We ran r2SCAN on SrTm5MgS8 in #71 and found that its cell volume V (30 atoms) is 655.2 Å³.
When NaLiO in #216 is calculated with PBEsol, the cell volume V (12 atoms) is 137.1 Å³.
When K3Ag2FeF9 in C2/m is calculated with r2SCAN+U, the cell volume V (30 atoms) is 465.6 Å³.
We ran r2SCAN on AuInO2 in #166 and found that its cell volume V (hexagonal axes, Z = 3) is 177.8 Å³.
We ran AM05 on PdCuSn8 in #21 and found that its cell volume V (Z = 2) is 468.1 Å³ and its volume per atom is 23.40 Å³.
We ran MS2 on SrSb2O6 in #12 and found that its cell volume V is 272.4 Å³ and its number of formula units Z is 2.
We ran PBE+D3(BJ) on Mg5Zn2O7 in #12 (remark: doubtful: the cell isn't fully relaxed) and found that its cell volume V (28 atoms) is 272.6 Å³ and its volume per atom is 9.737 Å³.
We ran r2SCAN on Ba2Ca2LiZn in #38 and found that its cell volume V is 493.3 Å³ and its number of atoms in the cell is 12.
When SnIn2Se4 in R-3m is calculated with LDA, the cell volume V (hexagonal axes, Z = 3) is 523.7 Å³.
We ran r2SCAN on CsInF4·2H2O in #15 and found that its cell volume V (48 atoms) is 644.6 Å³.
When Tl2Ba2CuO6 in I4/mmm is calculated with r2SCAN, the cell volume V (Z = 2) is 352.0 Å³.
When Rb2KTaSe4 in #2 is calculated with r2SCAN, the cell volume V is 609.6 Å³, the number of atoms in the cell is 16 and the volume per atom is 38.10 Å³.
When Li2AgAlN2 in #31 is calculated with PBE, the cell volume V (Z = 2) is 128.9 Å³.
When ScAsTe in P4/nmm is calculated with r2SCAN, the cell volume V is 134.2 Å³ and the number of formula units Z is 2.
When Y2BiInO7 in #20 is calculated with r2SCAN, the cell volume V (44 atoms) is 608.1 Å³.
When NiAl5 in #164 is calculated with MACE-MPA-0 (machine-learned potential), the cell volume V (Z = 1) is 91.03 Å³.
When B2 NiZn is calculated with SevenNet-0 (machine-learned potential), the cell volume V (Z = 1) is 24.04 Å³.
When defect chalcopyrite CdIn2Se4 in I-4 is calculated with PBEsol, the cell volume V (14 atoms) is 394.9 Å³.
We ran r2SCAN on Li3Cd in Fm-3m and found that its cell volume V is 294.0 Å³ and its number of formula units Z is 4.
When LaNaO2 in #166 is calculated with PBEsol, the cell volume V (hexagonal axes, 12 atoms) is 237.7 Å³.
When K2CaThF8 in #119 is calculated with r2SCAN, the cell volume V is 384.2 Å³, the number of formula units Z is 2 and the volume per atom is 16.01 Å³.
We ran r2SCAN+rVV10 on BaGa2Po4 in #97 and found that its cell volume V (Z = 2) is 518.8 Å³.
When Cd3Se2S in #36 is calculated with r2SCAN+rVV10, the cell volume V is 653.5 Å³ and the number of atoms in the cell is 24.
When Ca6HgI12 in #148 is calculated with r2SCAN, the cell volume V (hexagonal axes, Z = 3) is 2491 Å³.